Computed values

YBi(PO4)2 (I-4m2), electrons by r²SCAN + spin-orbit coupling → max. power factor/τ (Seebeck magnitude ≥ 100 μV/K, T = 300 K) 11 ×10¹⁰ W/(m K² s)
non-crystalline SnO2-In2O3-HfO2 (36.1 mol% HfO2 and 20.5 mol% In2O3, balance SnO2) by r2SCAN (remark: a learned potential made the glass) → static dielectric constant 16.795
LaRhC2 (Amm2) by r²SCAN+D3(BJ)+SOC → DOS near EF (about ±0.4 eV) 0.180 states/eV per atom
Ti4CSb (C2/c) by r2SCAN → interband contribution to ε2 at 3 eV 14, interband contribution to ε2 at 5 eV 9.3
Cd2TiO4 (Fd-3m) by r2SCAN → electron effective mass m* 0.67 m_0
Cd4ZnTe5 (R3m), V_Zn defect, defect formation energy minimized over growth conditions by r²SCAN+rVV10 with HSE06 band edges → formation energy (EF = Eg/2) 0.82 eV
Cs2UBr5F (Cm) by r²SCAN+U → n(Br 4p) per atom summed over filled states 5.4, VBM-referenced center of mass of the occupied Br 4p partial DOS -1.97 eV, n(F 2p) per atom summed over filled states 5.4, VBM-referenced center of mass of the occupied F 2p partial DOS -5.02 eV
LaSeF (P6_3/mmc) by HSE06 → electronic part of the relative permittivity (εel) 5.49, optical refractive index 2.34, birefringence Δn 0.085, electronic zero-frequency reflectivity R(0) 0.161, electronic part of the polarisability (αel) 9.11 Å³ per formula unit